Computed values

Within PBE, CSi3 [P3m1] is found to have a conventional cell volume of 59.72 Å³ and a number of formula units Z of 1.